DFT results

1. gallium arsenide, +0.75% shear strain between [110] and [001]: PBEsol minimum optical phonon frequency ω_min at the Γ point (imaginary modes negative) 266.6 cm^-1, average κL at 300 K 36.03 W/(m·K), lattice thermal conductivity (κxx + κyy + κzz)/3 at 300 K with one isotope per element 36.77 W/(m·K) [measured: unstrained GaAs (F-43m): thermal conductivity = 0.46 W/(cm K) (high resistivity)]
2. PdTe2 in P-3m1: SevenNet-0 (machine-learned potential) minimum optical phonon frequency ω_min at the Γ point (imaginary modes negative) 58.22 cm^-1
3. D022 titanium trialuminide: PBE minimum optical phonon frequency ω_min at the Γ point (imaginary modes negative) 193.3 cm^-1
4. InAl2N3 in #119: PBEsol minimum optical phonon frequency ω_min at the Γ point (imaginary modes negative) 156.6 cm^-1, average κL at 300 K 90.07 W/(m·K), κph(300 K) perpendicular to the c axis 110.0 W/(m·K), lattice thermal conductivity (κxx + κyy + κzz)/3 at 300 K with one isotope per element 90.64 W/(m·K)
5. lithium aluminate in #65: PBE minimum optical phonon frequency ω_min at the Γ point (imaginary modes negative) 106.7 cm^-1
6. Ge3Si5 in #25, +3% biaxial strain in the (001) plane, other dimensions held: PET-OMat-S (machine-learned potential) minimum optical phonon frequency ω_min at the Γ point (imaginary modes negative) 84.97 cm^-1
7. NbTaC2 in #129: PBEsol minimum optical phonon frequency ω_min at the Γ point (imaginary modes negative) 125.7 cm^-1, phonon-limited basal-plane resistivity at 300 K 16.95 μΩ·cm, phonon-induced electrical resistivity in the c direction at 300 K 19.64 μΩ·cm, e-ph coupling constant 0.814, electronic mean free path ℓ at 300 K 4.234 nm
8. hcp Zn in P63/mmc, at 12 GPa: PBEsol minimum optical phonon frequency ω_min at the Γ point (imaginary modes negative) 90.65 cm^-1
9. NbRuAl2 in I-4m2: PET-OMat-S (machine-learned potential) minimum optical phonon frequency ω_min at the Γ point (imaginary modes negative) 125.1 cm^-1
10. SnSiO4 in I-4, -3.6% uniaxial strain along [001]: PBEsol minimum optical phonon frequency ω_min at the Γ point (imaginary modes negative) 122.6 cm^-1
11. YSeH in #187, -1.2% uniaxial strain along [11-20]: PBEsol minimum optical phonon frequency ω_min at the Γ point (imaginary modes negative) 191.8 cm^-1
12. B2 CuZn, +2% biaxial strain in the (111) plane: PBEsol minimum optical phonon frequency ω_min at the Γ point (imaginary modes negative) 186.8 cm^-1
13. RbCaSb in P4/nmm: PBEsol minimum optical phonon frequency ω_min at the Γ point (imaginary modes negative) 46.30 cm^-1, average κL at 300 K 1.270 W/(m·K), κph(300 K) perpendicular to the c axis 1.482 W/(m·K), κph ∥ c at 300 K 0.844 W/(m·K), lattice thermal conductivity (κxx + κyy + κzz)/3 at 300 K with one isotope per element 1.286 W/(m·K)
14. InAlAsSb in #6: PBE minimum optical phonon frequency ω_min at the Γ point (imaginary modes negative) 42.23 cm^-1
15. HfTiS4 in #164, +2.4% uniaxial strain along [0001], other dimensions held: r2SCAN+rVV10 minimum optical phonon frequency ω_min at the Γ point (imaginary modes negative) 26.78 cm^-1
16. BN in Fmm2: rev-vdW-DF2 minimum optical phonon frequency ω_min at the Γ point (imaginary modes negative) 743.2 cm^-1
17. SrCd2P2 in #164: PBE minimum optical phonon frequency ω_min at the Γ point (imaginary modes negative) 71.49 cm^-1
18. 2H-gold, +1% biaxial strain in the (11-20) plane, other dimensions held: SevenNet-l3i5 (machine-learned potential) minimum optical phonon frequency ω_min at the Γ point (imaginary modes negative) 24.68 cm^-1
19. Ti2NbCN2 in I4/mmm: r²SCAN minimum optical phonon frequency ω_min at the Γ point (imaginary modes negative) 209.4 cm^-1
20. ScAgSe2 in #164, +1.5% biaxial strain in the (0001) plane: PBEsol minimum optical phonon frequency ω_min at the Γ point (imaginary modes negative) 58.74 cm^-1, average κL at 300 K 1.075 W/(m·K), κph(300 K) perpendicular to the c axis 1.209 W/(m·K), κph ∥ c at 300 K 0.805 W/(m·K), lattice thermal conductivity (κxx + κyy + κzz)/3 at 300 K with one isotope per element 1.076 W/(m·K)
21. In4TeSeS2 in #8: SevenNet-l3i5+D3(BJ) (machine-learned potential) minimum optical phonon frequency ω_min at the Γ point (imaginary modes negative) 33.05 cm^-1
22. AlB2-type titanium diboride: PBEsol minimum optical phonon frequency ω_min at the Γ point (imaginary modes negative) 525.7 cm^-1, phonon-limited basal-plane resistivity at 300 K 6.002 μΩ·cm, phonon-induced electrical resistivity in the c direction at 300 K 7.564 μΩ·cm, e-ph coupling constant 0.115, electronic mean free path ℓ at 300 K 41.11 nm [measured: resistivity = 6.6 μΩ cm (single crystal, 298 K), resistivity = 6.5 μΩ cm (single crystal, along c, 293 K)]
23. fluorite-type PtAl2 in Fm-3m, at 3 GPa: EAM (force field) minimum optical phonon frequency ω_min at the Γ point (imaginary modes negative) 225.8 cm^-1
24. cubic strontium fluoride, at 10 GPa: PBEsol minimum optical phonon frequency ω_min at the Γ point (imaginary modes negative) 275.9 cm^-1, average κL at 300 K 23.01 W/(m·K), lattice thermal conductivity (κxx + κyy + κzz)/3 at 300 K with one isotope per element 23.10 W/(m·K) [measured: SrF2 (Fm-3m): thermal conductivity = 8 W/(m K) (undoped)]